DFT results

Compound	Space group	System	Theory	Remark	Result	experiment
MoRuN	P4/nmm, #129	-	TPSS	-	density of states within about 0.2 eV of the Fermi level 0.693 states/eV per atom	-
ZrB₂	P6/mmm, #191	constrained to the TaB₂ lattice	PW91	-	theoretical band gap 0.0 eV	-
tetragonal CuI(001)	-	-	HSE06, with the vacuum from r2SCAN+rVV10	-	surface ionisation energy by HSE06 5.35 eV; surface electron affinity by HSE06 at the most stable face 2.49 eV	CuI (F-43m): surface ionisation energy = 6 eV (photoemission threshold), surface electron affinity = 3 eV
Nd2Ti2O5Se2	Cmmm	-	r²SCAN	without LO-TO splitting	highest zone-center phonon frequency 922 cm-1	-
Ge₄Si	I4₁/a, #88	-	r2SCAN+rVV10	-	volume 22 Å³/atom	-
Rb3YCl6	P42/m	-	r2SCAN+rVV10	-	density 3.08 g/cm³; energy above competing phases -9 meV/atom; cohesive energy 4.00 eV/atom	-
Cs₂LaLuO₄	C2/m, #12	-	r2SCAN+rVV10	-	formation energy -2.9 eV/atom	-
Sn₄GeSi₃	Pm, #6	-	SevenNet-l3i5 (machine-learned potential)	-	bulk modulus 59 GPa	-
Li2Si2O5	C2221	-	r²SCAN	-	formation energy -2.8 eV/atom	Li2Si2O5 (phase not stated): formation enthalpy = -2560.9 kJ/mol (single crystal, 298.15 K, solution calorimetry)
InAl₂PAs₂	P3m1, #156	-1.5% uniaxial strain parallel to [11̄00]	GGA-PBEsol	-	volume 24 Å³/atom	-
MgSiF₆	I4/m, #87	-	HSE	-	net magnetic moment 0.0 μB/atom	-
TlCrF₃	C222₁, #20	-	r2SCAN+U	-	density 6.38 g/cm³; energy above competing phases 69 meV/atom	-